DFT results

* Sr2AuP (R3m): WC calculated smallest direct gap 0.608 eV
* Y4AuZn (P4/mmm), +2.4% biaxial strain in the (001) plane: WC density of states within about 0.2 eV of the Fermi level 1.488 states/eV per atom
* tetragonal Hg2K3Cl2F5 (I4/mmm): r2SCAN energy above hull 20 meV/atom, cohesive energy 2.95 eV/atom, density 4.53 g/cm³, formation energy with spin-orbit coupling -2.072 eV/atom
* orthorhombic Ti2Zn2CaO7 (Imm2): r2SCAN shear modulus 46.5 GPa, Young's modulus 123 GPa, Poisson ratio 0.32, density 4.45 g/cm³, hydrostatic bulk modulus 114 GPa, universal anisotropy index 0.40
* orthorhombic dicobalt nitride (Pbcn): r2SCAN formation energy 0.2 eV per atom
* wurtzite AlAs (P63mc), -2% uniaxial strain along [0001]: rVV10 electron effective mass 0.18 electron masses; vs experiment: unstrained AlAs (F-43m): electron mass = 0.35 m_e (density-of-states, approximate)
* Cd2Mg3S3Se2 (Imm2): evGW0@PBEsol calculated smallest direct gap 3.072 eV
* orthorhombic Cu4PbCaO6 (Pmm2), 1 + 1 superlattice: LDA (remark: doubtful: it includes the strain energy of another functional's geometry) formation energy -1.2 eV per atom
* tetragonal Pt5MgSi (P4/mmm): r2SCAN absorption of a small sphere in water (400 to 700 nm) 12 μm²/μm³, absorption of a small sphere in water (700 to 1350 nm) 4.6 μm²/μm³
* NbO(AsO4) (P4/n), Ti on Nb's site: r²SCAN with HSE06 band edges (remark: further charges may be stable) unpaired electrons (charge +2) 1, unpaired electrons (charge 0) 1, unpaired electrons (charge -1) 0.00
* orthorhombic lithium tartrate (C2221): HSE06 calculated least direct gap 6.28 eV, calculated band gap with spin-orbit coupling 6.24 eV
* trigonal WTaHf2S8 (P3m1): rVV10 volume 21 Å³ per atom
* cubic copper(I) oxide (Pn-3m), (221) face, terminated by a half-occupied layer of Cu over O, from the bulk band edges: r2SCAN surface ionization energy 4.9 eV; vs experiment: Cu2O (Pn-3m): surface ionisation energy = 5.4 eV
* monoclinic CuNa2F4 (P21/c), (010) face, terminated by F over Na, from the bulk band edges: r2SCAN surface electron affinity 3.7 eV
* Sr2Ge2Bi (Cmmm): r²SCAN+rVV10 unscreened plasma energy of free electrons 3.56 eV, least unscreened plasma energy over polarisations 3.44 eV, lowest plasmon 12.76 eV, sunlight absorbed by an opaque piece 54 %, daylight through a 10 nm film 33 %, width of hyperbolic range 0.00 eV
* Sn2SeTe, sheet, +1% biaxial strain in its plane: PBEsol ionization energy 4.2 eV